Calculated properties

We ran DFT (r2SCAN) on the Mg-Ag-In compound MgAgIn (space group P-6m2) and found that its E_hull is 54 meV atom⁻¹, its atomization energy per atom is 2.43 eV atom⁻¹, its D(E_F) is 0.28 per eV per atom, its γ_band is 1.98 mJ/(mol K²) and its density ρ is 6.57 g/cc.
We ran r²SCAN+rVV10 on ThIrBi (space group F-43m) and found that its E_hull is 0.0 meV atom⁻¹, its atomization energy per atom is 6.34 eV atom⁻¹, its D(E_F) is 0.008 per eV per atom, its γ_band is 0.054 mJ/(mol K²), its density ρ is 13.37 g/cc and its formation energy with SOC is -0.802 eV atom⁻¹.
We ran DFT (r2SCAN) on SrMg2Zn2Ga2 (space group R-3m) and found that its E_hull is 12 meV atom⁻¹, its atomization energy per atom is 2.30 eV atom⁻¹, its D(E_F) is 0.24 per eV per atom, its γ_band is 3.99 mJ/(mol K²) and its density ρ is 4.55 g/cc.
When CaBi2OsO8 (space group P2/m) is calculated with DFT (r2SCAN), the E_hull is 60 meV atom⁻¹, the atomization energy per atom is 4.59 eV atom⁻¹, the D(E_F) is 0.09 per eV per atom, the γ_band is 2.5 mJ/(mol K²), the density ρ is 7.30 g/cc and the formation energy with SOC is -1.387 eV atom⁻¹.
We ran DFT (r2SCAN) on CaTa4N6 (calcium tantalum nitride) (space group Cmcm) and found that its E_hull is 59 meV atom⁻¹, its atomization energy per atom is 7.02 eV atom⁻¹, its D(E_F) is 0.16 per eV per atom, its γ_band is 4.2 mJ/(mol K²), its density ρ is 11.23 g/cc and its formation energy with SOC is -1.315 eV atom⁻¹.
When LaMnZr2N4 (lanthanum manganese zirconium nitride) (space group Cmcm) is calculated with DFT (r2SCAN), the E_hull is 24 meV atom⁻¹, the atomization energy per atom is 6.27 eV atom⁻¹, the D(E_F) is 0.25 per eV per atom, the γ_band is 4.64 mJ/(mol K²) and the density ρ is 6.84 g/cc.
We ran DFT (r2SCAN) on the Y-Rh-Zn compound YRhZn (space group P-62m) and found that its E_hull is 16 meV atom⁻¹, its atomization energy per atom is 4.41 eV atom⁻¹, its D(E_F) is 0.46 per eV per atom, its γ_band is 3.24 mJ/(mol K²) and its density ρ is 7.60 g/cc.
We ran DFT (r2SCAN) on La2MnNi3Sb4 (lanthanum manganese nickel antimonide) (space group P-4m2) and found that its E_hull is 80 meV atom⁻¹, its atomization energy per atom is 4.23 eV atom⁻¹, its D(E_F) is 0.35 per eV per atom, its γ_band is 8.3 mJ/(mol K²), its density ρ is 7.86 g/cc and its formation energy with SOC is -0.709 eV atom⁻¹.
When the Ba-Ag-In compound Ba2Ag3In6 (space group P-62m) is calculated with DFT (r2SCAN), the E_hull is 60 meV atom⁻¹, the atomization energy per atom is 2.83 eV atom⁻¹, the D(E_F) is 0.40 per eV per atom, the γ_band is 10.4 mJ/(mol K²) and the density ρ is 6.98 g/cc.
We ran DFT (r2SCAN) on BaRu2Ga2C (barium ruthenium gallium carbide) (space group P4/mmm) and found that its E_hull is 29 meV atom⁻¹, its atomization energy per atom is 4.95 eV atom⁻¹, its D(E_F) is 0.26 per eV per atom, its γ_band is 3.66 mJ/(mol K²) and its density ρ is 7.82 g/cc.
We ran DFT (r2SCAN) on the Rh-Be compound Rh2Be7 (space group Cmcm) and found that its E_hull is 0.0 meV atom⁻¹, its atomization energy per atom is 4.63 eV atom⁻¹, its D(E_F) is 0.31 per eV per atom, its γ_band is 6.66 mJ/(mol K²) and its density ρ is 5.59 g/cc.
We ran r²SCAN+rVV10 on AuMo6Se6 (gold molybdenum selenide) (space group C2/m) and found that its E_hull is 117 meV atom⁻¹, its atomization energy per atom is 4.72 eV atom⁻¹, its D(E_F) is 0.38 per eV per atom, its γ_band is 11.6 mJ/(mol K²), its density ρ is 7.35 g/cc and its formation energy with SOC is -0.399 eV atom⁻¹.
When the Sr-Mg-Zn-Ga compound SrMgZnGa2 (space group I-4m2) is calculated with DFT (r2SCAN), the E_hull is 24 meV atom⁻¹, the atomization energy per atom is 2.52 eV atom⁻¹, the D(E_F) is 0.36 per eV per atom, the γ_band is 4.20 mJ/(mol K²) and the density ρ is 4.80 g/cc.
When Yb2Pd3AuSi4 (ytterbium palladium gold silicide) (space group P-4m2) is calculated with DFT (r2SCAN), the E_hull is 0.0 meV atom⁻¹, the atomization energy per atom is 4.65 eV atom⁻¹, the D(E_F) is 0.64 per eV per atom, the γ_band is 15.1 mJ/(mol K²), the density ρ is 9.34 g/cc and the formation energy with SOC is -0.817 eV atom⁻¹.
When TiNb2AuN (titanium niobium gold nitride) (space group P4/mmm) is calculated with DFT (r2SCAN), the E_hull is 105 meV atom⁻¹, the atomization energy per atom is 5.93 eV atom⁻¹, the D(E_F) is 0.50 per eV per atom, the γ_band is 5.85 mJ/(mol K²), the density ρ is 9.94 g/cc and the formation energy with SOC is -0.796 eV atom⁻¹.
When Ba2USe2S2 (space group I4/mmm) is calculated with r²SCAN+rVV10, the E_hull is 54 meV atom⁻¹, the atomization energy per atom is 5.26 eV atom⁻¹, the D(E_F) is 0.26 per eV per atom, the γ_band is 4.27 mJ/(mol K²), the density ρ is 5.45 g/cc and the formation energy with SOC is -2.115 eV atom⁻¹.
When the Rh-Ir-Cu compound RhIr2Cu (space group P4mm) is calculated with DFT (r2SCAN), the E_hull is 52 meV atom⁻¹, the atomization energy per atom is 5.86 eV atom⁻¹, the D(E_F) is 0.69 per eV per atom, the γ_band is 6.44 mJ/(mol K²), the density ρ is 16.96 g/cc and the formation energy with SOC is 0.026 eV atom⁻¹.
When Y3RhIr2Al2Sn (space group Amm2) is calculated with DFT (r2SCAN), the E_hull is 76 meV atom⁻¹, the atomization energy per atom is 5.65 eV atom⁻¹, the D(E_F) is 0.57 per eV per atom, the γ_band is 12.06 mJ/(mol K²), the density ρ is 8.66 g/cc and the formation energy with SOC is -0.921 eV atom⁻¹.
We ran DFT (r2SCAN) on the Hf-Ti-Mo-Zn compound HfTiMoZn (space group P4mm) and found that its E_hull is 14 meV atom⁻¹, its atomization energy per atom is 4.73 eV atom⁻¹, its D(E_F) is 0.85 per eV per atom, its γ_band is 8.04 mJ/(mol K²), its density ρ is 9.49 g/cc and its formation energy with SOC is -0.195 eV atom⁻¹.
When Y4Zn3Sn (space group R-3m) is calculated with DFT (r2SCAN), the E_hull is 71 meV atom⁻¹, the atomization energy per atom is 3.51 eV atom⁻¹, the D(E_F) is 0.63 per eV per atom, the γ_band is 11.84 mJ/(mol K²), the density ρ is 5.88 g/cc and the formation energy with SOC is -0.492 eV atom⁻¹.
When Li4AgGe (lithium silver germanide) (space group Cmcm) is calculated with DFT (r2SCAN), the E_hull is 31 meV atom⁻¹, the atomization energy per atom is 2.45 eV atom⁻¹, the D(E_F) is 0.30 per eV per atom, the γ_band is 4.26 mJ/(mol K²) and the density ρ is 3.86 g/cc.
When the Li-W-Pt compound LiWPt6 (space group P4/mmm) is calculated with DFT (r2SCAN), the E_hull is 0.0 meV atom⁻¹, the atomization energy per atom is 5.85 eV atom⁻¹, the D(E_F) is 0.52 per eV per atom, the γ_band is 9.84 mJ/(mol K²), the density ρ is 19.12 g/cc and the formation energy with SOC is -0.372 eV atom⁻¹.
We ran DFT (r2SCAN) on the Mg-Rh-Au compound MgRhAu2 (space group I4/mmm) and found that its E_hull is 101 meV atom⁻¹, its atomization energy per atom is 3.78 eV atom⁻¹, its D(E_F) is 0.71 per eV per atom, its γ_band is 6.68 mJ/(mol K²), its density ρ is 13.28 g/cc and its formation energy with SOC is -0.297 eV atom⁻¹.
We ran DFT (r2SCAN) on Sc3PtC (scandium platinum carbide) (space group Pm-3m) and found that its E_hull is 85 meV atom⁻¹, its atomization energy per atom is 5.88 eV atom⁻¹, its D(E_F) is 0.81 per eV per atom, its γ_band is 9.50 mJ/(mol K²), its density ρ is 6.54 g/cc and its formation energy with SOC is -0.809 eV atom⁻¹.
When Nb3B2 (niobium boride) (space group P4/mbm) is calculated with DFT (r2SCAN), the E_hull is 0.0 meV atom⁻¹, the atomization energy per atom is 7.05 eV atom⁻¹, the D(E_F) is 0.27 per eV per atom, the γ_band is 3.15 mJ/(mol K²) and the density ρ is 7.86 g/cc. In experiments on it, the density is 8 g/cm³ (X-ray).
We ran DFT (r2SCAN) on the Sr-Pd-Pt-In compound SrPdPtIn5 (space group Imm2) and found that its E_hull is 26 meV atom⁻¹, its atomization energy per atom is 3.54 eV atom⁻¹, its D(E_F) is 0.28 per eV per atom, its γ_band is 5.28 mJ/(mol K²), its density ρ is 8.46 g/cc and its formation energy with SOC is -0.587 eV atom⁻¹.
When ZrFe6P4 (zirconium iron phosphide) (space group P-6m2) is calculated with DFT (r2SCAN), the E_hull is 45 meV atom⁻¹, the atomization energy per atom is 4.82 eV atom⁻¹, the D(E_F) is 0.17 per eV per atom, the γ_band is 4.4 mJ/(mol K²) and the density ρ is 6.97 g/cc.
We ran DFT (r2SCAN) on MnGa (space group I41/amd) and found that its E_hull is 27 meV atom⁻¹, its atomization energy per atom is 3.24 eV atom⁻¹, its D(E_F) is 0.30 per eV per atom, its γ_band is 1.40 mJ/(mol K²) and its density ρ is 7.35 g/cc.
We ran DFT (r2SCAN) on the Mg-Pd-Zn compound Mg8PdZn3 (space group P2) and found that its E_hull is 0.0 meV atom⁻¹, its atomization energy per atom is 2.06 eV atom⁻¹, its D(E_F) is 0.34 per eV per atom, its γ_band is 9.6 mJ/(mol K²) and its density ρ is 3.59 g/cc.
We ran r²SCAN+rVV10 on La5P4Se (space group Immm) and found that its E_hull is 3 meV atom⁻¹, its atomization energy per atom is 5.77 eV atom⁻¹, its D(E_F) is 0.22 per eV per atom, its γ_band is 5.2 mJ/(mol K²) and its density ρ is 5.38 g/cc.
When the Sc-Co-Ir compound Sc4CoIr2 (space group R-3m) is calculated with DFT (r2SCAN), the E_hull is 50 meV atom⁻¹, the atomization energy per atom is 5.76 eV atom⁻¹, the D(E_F) is 0.56 per eV per atom, the γ_band is 9.17 mJ/(mol K²), the density ρ is 8.07 g/cc and the formation energy with SOC is -0.745 eV atom⁻¹.
We ran DFT (r2SCAN) on the Sc-Ru-In compound Sc3Ru2In3 (space group P-62m) and found that its E_hull is 74 meV atom⁻¹, its atomization energy per atom is 4.46 eV atom⁻¹, its D(E_F) is 0.72 per eV per atom, its γ_band is 13.52 mJ/(mol K²) and its density ρ is 7.18 g/cc.